First-principles data

Task: estimate the DFT (r2SCAN) result for Y2Fe3Rh (P63/mmc).
Answer: ΔE_hull 119 meV/atom, cohesive energy per atom 4.83 eV/atom, density of states at the Fermi level 0.62 per eV per atom, unrenormalised electronic heat capacity coefficient 8.76 mJ/(mol K²) and mass density 7.22 g cm⁻³